According to r2SCAN+rVV10, the ZrSiS/ML MoS2 contact has an unrelaxed W_sep of 0.297 J/m², an interfacial spacing of 3.295 Å, a contact work function of 4.841 eV and a sheet-induced vacuum level shift of 0.117 eV.
According to r2SCAN+U, sarcopside Fe3(PO4)2 in P2_1/c, No. 14 has a saturation magnetic polarisation Js of 0.31 T.
According to DFT (r2SCAN), Sn-119 Mossbauer data on Zn2SnO4 in Cmmm, No. 65 has a tin isomer shift referenced to SnO2 or CaSnO3 of 0.25 mm/s, a quadrupole splitting ΔEQ of Sn of 1.36 mm/s, a Vzz(Sn) of -16.1 ×10²¹ V/m² and an asymmetry parameter of the electric field gradient at Sn of 0.35.
According to hybrid DFT (HSE06), a neutral magnesium antisite on the tin site in MgYSn2 in P4/mmm, No. 123 (relative to the pure elements, supercell of 32 atoms) (remark: doubtful: it includes the strain energy of another functional's geometry) has a formation enthalpy of 0.22 eV.
At the r2SCAN + spin-orbit coupling level, Cr2RhPt9 in P4/mmm shows an orbital moment of Cr for c-axis magnetisation of 0.099 μ_B and a m_orb(Cr) for M ∥ a of 0.107 μ_B.
At the r2SCAN+rVV10 level, the TiTe (100) surface in Pnma, No. 62 (thickness t = 10.1 Å) shows a density of electronic states g(E) within roughly 0.2 eV on either side of the Fermi level of 0.895 states/eV per atom.
According to r2SCAN+rVV10 and r2SCAN, 2H-MoSe2 has a frequency of the most intense IR-active phonon of 287 cm⁻¹, an integrated intensity of the strongest infrared absorption band of 85.4 km/mol, a sum of IR intensities of 95.3 km/mol and a highest LO frequency of the IR-active modes of 354 cm⁻¹.
According to r2SCAN+rVV10, cubic TaC(100) covered by ferroelectric orthorhombic ZrO2(100) (remark: this method missed its lab check) has a film's out-of-plane static permittivity of 21.1.
According to DFT (r2SCAN), Zr2N2Se in P6_3/mmc, No. 194 has a minimum zirconium–nitrogen bond distance d_min of 2.15 Å and a minimum zirconium–selenium bond distance d_min of 2.92 Å.
At the r2SCAN+U level, MgNi2O4 in I41/amd (at 300 K) shows a cubic anharmonicity of the forces at classical thermal amplitudes as a percentage of the harmonic term of 15, a four-phonon percentage of the total scattering rate of heat-carrying phonons of 2 and a 100 × κC/(κP + κC) of 2.
According to r2SCAN+rVV10 with HSE06 band edges, a hydrogen interstitial defect in Au(SeO3)Cl in P-1, No. 2 has a number of unpaired electrons per defect of charge +1 of 0.00 and a number of unpaired electrons per defect of charge 0 of 1.
According to Boltzmann equation in PET-OMat, on a structure that the potential relaxed and DFT didn't, V2BF7 in P-3, No. 147 (temperature: 300) has a mean lattice thermal conductivity κL at 300 K (BTE, machine learning potential) of 1.88 W m-1 K-1, a maximum directional lattice thermal conductivity κ_lat at T = 300 K (BTE with MLIP force constants) of 2.52 W m-1 K-1, an average isotopically pure lattice thermal conductivity at 300 K (BTE, machine-learning potential) of 1.90 W m-1 K-1, a phonon ⟨Γ/ω⟩ at 300 K (MLIP, BTE) of 4.90 %, a coherence (tunnelling) conductivity normalised to total κL at 300 K (BTE, MLIP force constants) of 18.47 % and a four-phonon scattering fraction for heat-carrying phonons at 300 K (BTE, MLIP) of 28.4 %.